{"compound": "KBiMn2Cl8", "space_group": "P-1", "method": "HSE", "sizes of the largest moments within atomic spheres (Mn) [μB]": 4.43}
{"compound": "Ce2SiO4Te", "space_group": "Pbcm", "method": "HSE", "sizes of the largest moments within atomic spheres (Ce) [μB]": 0.96}
{"compound": "Na4CoTeO6", "space_group": "P2/c", "method": "HSE", "sizes of the largest moments within atomic spheres (Co) [μB]": 2.62}
{"compound": "Ti3Cu4Sn4", "space_group": "Immm", "method": "HSE", "sizes of the largest moments within atomic spheres (Ti) [μB]": 0.83}
{"compound": "Mg2MnWO6", "space_group": "P2_1/c", "method": "HSE", "sizes of the largest moments within atomic spheres (Mn) [μB]": 4.08}
{"compound": "RaY2CoO5", "space_group": "Immm", "method": "HSE", "sizes of the largest moments within atomic spheres (Co) [μB]": 2.48}
{"compound": "KBaUCl6", "space_group": "P-31c", "method": "HSE", "sizes of the largest moments within atomic spheres (U) [μB]": 2.72}
{"compound": "perovskite holmium chromite", "expt.": "ordered moment = 2.94 μB (for Cr, canted structure, neutron diffraction)", "method": "HSE", "remark": "4f moments left out", "sizes of the largest moments within atomic spheres (Cr) [μB]": 2.41}